DFT results

MACE-MPA-0 (machine-learned potential) gives RuGa2Al6 in P-62m (remark: without LO-TO splitting) a maximum zone-center phonon frequency (no LO-TO splitting) of 298 cm-1. r2SCAN meta-GGA gives Sc2HfIn in P2_1/m a NN Hf–Hf separation of 2.97 angstrom, a minimum Sc–In interatomic distance of 3.02 angstrom and a minimum Sc–Hf interatomic distance of 3.05 angstrom. HSE06+BSE gives NaScW2O8 in P-3m1 a binding energy E_bind of the lowest momentum-direct exciton of 1.611 eV, an optical gap (lowest bright exciton) of 4.303 eV, an onset of the high-absorption region (α ≥ 10/μm) of 4.579 eV, a spectral reflectance at 589 nm of 10.06 % and an optical constant n at 589 nm of 1.929. HSE06 hybrid DFT predicts that La5O4(TeO3)2Cl3 in C2/m has a computed Eg (direct) of 4.97 eV, a computed Eg^SOC of 4.84 eV and a computed direct band gap with SOC of 4.93 eV. r2SCAN shifted to the HSE06 gap predicts that LaPdF6 in P-1 has a lowest photon energy with direct absorption coefficient α_dir ≥ 1 μm⁻¹ of 3.45 eV, a computed absorption onset relative to the band gap of 0.11 eV, a lowest photon energy with direct absorption coefficient α_dir ≥ 10 μm⁻¹ of 3.48 eV, an α_dir(589 nm) of 0.00 per μm and an ideal solar conversion efficiency of a 0.5 micron thick PV cell without phonon-assisted absorption of 1.0 %. r2SCAN meta-GGA gives a random alloy of Al0.5Pd0.5F3 in R-3c a mean atomic volume of 11.6 Å³ per atom. r2SCAN+rVV10 gives GeAsSe in C2/m (at 600 K) a frequency at which the normalised accumulated lattice thermal conductivity for 100 nm crystallites reaches 50% of 59 cm-1 and a frequency at which the normalised accumulated lattice thermal conductivity for 100 nm crystallites reaches 90% of 117 cm-1. DD-r2SCANH gives Sr2AlAsO6 in Fm-3m a computed electronic band gap of 4.57 eV. r2SCAN+rVV10 predicts that Cs2BaThS4 in P2/m has a conduction-band effective mass along b of 0.45 m_0, an effective mass of electrons in the [101] direction of 0.54 m_0 and an electron effective mass at 4° from [10−1] of 1.7 m_0. r2SCAN+rVV10 with HSE06 band edges gives the Td-MoTe2/monolayer PtTe2 contact (remark: this method failed a lab check: a barrier's change between two contacts, against spectra) an electron barrier height of 0.84 eV and a hole barrier height of -0.189 eV. r2SCAN meta-GGA predicts that substitutional copper on the silver site (Cu_{Ag}) (site 2 of 2) in CrAu12Ag3 in P4/mmm (1 in 6) has a N(E) within ~0.4 eV of EF of 0.316 states/eV per atom, a spin polarisation of the electronic states near the Fermi level of 5.31 %, a net μ_spin per cell of 8.875 Bohr magnetons and a maximum local spin moment of 4.000 Bohr magnetons. r2SCAN meta-GGA gives ZnAl2 in Pnma an Im ε_inter at ħω = 0.5 eV of 105, an Im ε_inter at ħω = 0.75 eV of 37, an Im ε_inter at ħω = 1 eV of 17, an Im ε_inter at ħω = 1.25 eV of 11, an Im ε_inter at ħω = 1.5 eV of 12 and an Im ε_inter at ħω = 2 eV of 42. r2SCAN+SOC predicts that Ti2Ru3AgAl2 in I-4m2 has a mean atomic volume of 14.3 Å³ per atom. r2SCAN+rVV10 predicts that ZnInGaTe4 in I-4 (at 300 K) has a percentage ratio of third-order to harmonic forces under classical thermal sampling of 19, a percentage contribution of four-phonon processes to the scattering of heat-carrying phonons of 9 and a percentage of κ_lat carried by phonon coherences of 1. r2SCAN meta-GGA gives Cu3O3F in P-1 an elastic stiffness constant C45 of -3.3 GPa, an elastic stiffness constant C46 of 5.1 GPa and an elastic stiffness constant C56 of 7.0 GPa. rVV10 predicts that C4H9N7 in P2_1/m (at 4 GPa) has a computed direct band gap of 4.363 eV. r2SCAN meta-GGA gives Cu5Al in P-62m a color coordinate L* of 90, a CIELAB a* (+ red, − green) of 1, a b* of 14 and a CIELAB chroma of 14. r2SCAN meta-GGA predicts that Mg2MoRh5B2 in P4/mbm has an Im ε_inter at ħω = 3 eV of 19 and an Im ε_inter at ħω = 5 eV of 8.4. r2SCAN meta-GGA gives FeNi3Rh2 in C2/m an elastic stiffness constant C44 of 94.9 GPa, an elastic stiffness constant C55 of 75.2 GPa, an elastic stiffness constant C66 of 70.8 GPa, an elastic stiffness constant C15 of 15.3 GPa, an elastic stiffness constant C25 of -21.8 GPa and an elastic stiffness constant C35 of 10.8 GPa. DFT-LDA gives substitutional silicon on the oxygen site (Si_{O}) (next to 2 Mg and 2 Mo) in majindeite (Mg2Mo3O8) (1 in 16) (remark: doubtful: it includes the strain energy of another functional's geometry) a substitution energy of 4.83 eV. PET-OMat-S (machine-learned potential) gives Ag2Cu4Au3Sn3 in P3m1 a mean atomic volume of 17.7 Å³ per atom. r2SCAN+D3(BJ) predicts that a sheet of BSe in P-3m1 (3 layers) has a surface electron affinity χ of 2.80 eV. r2SCAN meta-GGA predicts that CdZnO2 in Pna2_1 (at 300 K) has a median phonon MFP for thermal transport of 47 nm, a median group velocity vg of the heat carriers of 2.0 km s⁻¹ and a median heat-carrier lifetime of 24 ps. r2SCAN meta-GGA predicts that FeSiB in C2/m has a NN B–B separation of 1.78 angstrom, a minimum Fe–B interatomic distance of 2.02 angstrom and a minimum Si–B interatomic distance of 2.13 angstrom.